Computed values

cubic EuBa$_2$SbO$_6$ [Fm$\bar{3}$m, cubic] by PBE+D3 => unit cell volume 621.6 Å³, number of atoms in the cell 40
hexagonal Ta$_2$Ca$_3$O$_3$Se$_4$ [P6$_3$, hexagonal] by HSE12s => unit cell volume 485.0 Å³, number of formula units Z 2
rhombohedral LaSrAsS [R3m, rhombohedral] by PBEsol => unit cell volume (hexagonal axes) 334.8 Å³, number of atoms in the cell 12, volume per atom 27.90 Å³
Ta3Nb4Mo4 [C2/m] by r2SCAN => unit cell volume 374.7 Å³, number of atoms in the cell 22
tetragonal GaMg [I4$_1$/a, tetragonal] by r2SCAN => unit cell volume 604.8 Å³, number of atoms in the cell 32
BiMg2VO6 [Pnma] by r2SCAN => unit cell volume 528.0 Å³, number of formula units Z 4, volume per atom 13.20 Å³
monoclinic Ru$_8$ThNd$_7$O$_{24}$ [Pm, monoclinic] by r2SCAN => unit cell volume (40 atoms) 489.2 Å³
BaGdCuTe2Se [Cmcm] by r2SCAN => unit cell volume (24 atoms) 710.6 Å³
SbGa3P3As [Cm] by PBE => unit cell volume (16 atoms) 367.8 Å³, volume per atom 22.99 Å³
orthorhombic gadolinium scandium oxide (GdScO$_3$) [Pmm2, orthorhombic] by MACE-MPA-0 (machine-learned potential) => unit cell volume (Z = 1) 73.26 Å³
monoclinic Pd$_7$Ni$_3$ [C2/m, monoclinic] by r2SCAN => unit cell volume (Z = 2) 278.2 Å³
tetragonal Ni$_2$NbTiSi$_4$ [P4mm, tetragonal] by r2SCAN => unit cell volume (8 atoms) 108.3 Å³
monoclinic W$_6$Si$_3$C$_2$N [P2, monoclinic] by PBEsol => unit cell volume (12 atoms) 153.8 Å³, volume per atom 12.81 Å³
tetragonal TlLa$_5$Se$_4$ [I4/m, tetragonal] by SOGGA => unit cell volume (Z = 2) 564.2 Å³, volume per atom 28.21 Å³
monoclinic V$_2$PuHgO$_8$ [C2/m, monoclinic] by r2SCAN => unit cell volume (Z = 2) 404.9 Å³, volume per atom 16.87 Å³
Ca2Pd6Cd11 [R-3m] by r2SCAN => unit cell volume (hexagonal axes) 1154 Å³, number of formula units Z 3, volume per atom 20.24 Å³
tetragonal GeSiO$_4$ [P$\bar{4}$2$_1$m, tetragonal] by LAK => unit cell volume 104.3 Å³, number of formula units Z 2
BiBO3 [P213] by HSE06 => unit cell volume 494.6 Å³, number of atoms in the cell 20
TiTaN2 [P4/mmm] by AM05 => unit cell volume (4 atoms) 39.68 Å³
γ'-MoC [P63/mmc] by PBE+D3 => unit cell volume 82.16 Å³, number of atoms in the cell 8
tetragonal Al$_8$PtNi$_3$Ru$_4$ [I4/mmm, tetragonal] by r2SCAN => unit cell volume 408.8 Å³, number of atoms in the cell 32
tetragonal V$_3$YSr$_8$O$_{16}$ [P4/m, tetragonal] by r2SCAN+U => unit cell volume 392.6 Å³, number of atoms in the cell 28
orthorhombic Hg$_3$CdS$_2$Te$_2$ [Amm2, orthorhombic] by TM => unit cell volume 480.4 Å³, number of formula units Z 2
tetragonal Bi$_2$Ni$_2$ZrCa [P$\bar{4}$m2, tetragonal] by r2SCAN => unit cell volume (Z = 1) 128.2 Å³
rhombohedral Fe$_6$RuOsC$_8$ [R3, rhombohedral] by PET-OMat-S (machine-learned potential) => unit cell volume (hexagonal axes) 428.8 Å³, number of atoms in the cell 48
tetragonal Ga$_2$Mg$_2$Lu [I4/mmm, tetragonal] by r2SCAN => unit cell volume (Z = 2) 205.3 Å³
hexagonal Na$_2$K$_4$PSb [P$\bar{6}$m2, hexagonal] by HSE06 => unit cell volume 273.3 Å³, number of formula units Z 1, volume per atom 34.16 Å³
rhombohedral Pd$_2$Np$_3$As$_2$Te [R$\bar{3}$m, rhombohedral] by PBE => unit cell volume (hexagonal axes, 24 atoms) 562.1 Å³
tetragonal CaBa$_4$Te$_5$ [I4/mmm, tetragonal] by r2SCAN => unit cell volume 839.7 Å³, number of formula units Z 2, volume per atom 41.98 Å³
monoclinic Lu$_3$S$_4$ [C2/m, monoclinic] by r2SCAN => unit cell volume (14 atoms) 314.9 Å³
zinc blende gallium monoarsenide by PBE => unit cell volume 190.1 Å³, number of atoms in the cell 8
monoclinic Al$_4$CdO$_7$ [C2/c, monoclinic] by r2SCAN => unit cell volume (48 atoms) 585.4 Å³, volume per atom 12.20 Å³